Computed values

Within r2SCAN+rVV10, monoclinic MgLiCsS2 (C2/m) is found to have a unit-cell volume (Z = 4) of 493.6 Å³ and a volume per atom of 24.68 Å³. Within EAM (force field), tetragonal Ag2PdPtFe6 (P4mm) (remark: doubtful: it relaxed to a cell whose proportions differ from the given one's by over 8%) is found to have a unit-cell volume (Z = 1) of 133.7 Å³ and a volume per atom of 13.37 Å³. triclinic La2SiO4 (P1) was studied in r2SCAN meta-GGA, where its unit-cell volume (Z = 4) equals 481.3 Å³. Within r2SCAN meta-GGA, rhombohedral LaBr (R-3m) is found to have a unit-cell volume (hexagonal axes) of 451.9 Å³, a number of atoms in the cell of 12 and a volume per atom of 37.66 Å³. orthorhombic In2Sc2AlN5 (Imm2) was studied in PET-OMat-S (machine-learned potential), where its unit-cell volume equals 231.6 Å³, its number of atoms in the cell equals 20 and its volume per atom equals 11.58 Å³. monoclinic V2O4H (Pm) was studied in r2SCAN+rVV10, where its unit-cell volume (7 atoms) equals 61.39 Å³. Within vdW-DF3-opt2, Heusler TiRu2Si is found to have a unit-cell volume of 212.5 Å³ and a number of atoms in the cell of 16. Within PET-OMat-S (machine-learned potential), monoclinic NbTaAs2SbP (Cm) is found to have a unit-cell volume of 461.4 Å³ and a number of atoms in the cell of 24. Ga2Al2PSb2As (C2) was studied in HSE06 hybrid DFT, where its unit-cell volume equals 402.1 Å³ and its number of formula units Z equals 2. cubic Sn3As2 (Pn-3m) was studied in DFT (PBEsol), where its unit-cell volume equals 299.0 Å³ and its number of atoms in the cell equals 10. Within r2SCAN meta-GGA, hexagonal ReMnN2 (P63/mmc) is found to have a unit-cell volume (Z = 2) of 88.80 Å³. Cs2HgTe (Fm-3m) was studied in r2SCAN meta-GGA, where its unit-cell volume (16 atoms) equals 728.5 Å³. CdSn2I6 (C2/m) was studied in rVV10, where its unit-cell volume (Z = 2) equals 718.6 Å³. orthorhombic Zr7Hf5N16 (Amm2) was studied in HSE06 hybrid DFT, where its unit-cell volume (56 atoms) equals 672.0 Å³. rhombohedral SnPb6S7 (R-3m) was studied in HSE06 hybrid DFT, where its unit-cell volume (hexagonal axes, 42 atoms) equals 1104 Å³ and its volume per atom equals 26.29 Å³. Within SevenNet-l3i5 (machine-learned potential), orthorhombic Au2SrGeTe4 (I222) (remark: doubtful: it relaxed to a cell whose proportions differ from the given one's by over 8%) is found to have a unit-cell volume (Z = 2) of 522.2 Å³. triclinic C16H12N8Se2 (P-1) was studied in MACE-MPA-0+D3(BJ) (machine-learned potential), where its unit-cell volume equals 453.6 Å³ and its number of formula units Z equals 1. Within rev-vdW-DF2, CdCl2-type CoCl2 is found to have a unit-cell volume (hexagonal axes) of 179.4 Å³, a number of atoms in the cell of 9 and a volume per atom of 19.94 Å³. Within r2SCAN meta-GGA, orthorhombic FeTeSe (Pmn21) is found to have a unit-cell volume (6 atoms) of 112.9 Å³. monoclinic RuSc2Na3O6 (C2/m) was studied in r2SCAN meta-GGA, where its unit-cell volume equals 271.0 Å³ and its number of atoms in the cell equals 24. Nb6Mo5Cr (Immm) was studied in r2SCAN meta-GGA, where its unit-cell volume equals 397.7 Å³ and its number of atoms in the cell equals 24. CsBiF6 (R-3) was studied in DFT (PBE), where its unit-cell volume (hexagonal axes, 24 atoms) equals 498.9 Å³ and its volume per atom equals 20.79 Å³. tetragonal BeSiSb2 (I-42d) was studied in r2SCAN+rVV10, where its unit-cell volume (16 atoms) equals 389.1 Å³ and its volume per atom equals 24.32 Å³. tetragonal BiAl2Sb (P-4m2) was studied in r2SCAN+rVV10, where its unit-cell volume equals 121.8 Å³ and its number of formula units Z equals 1.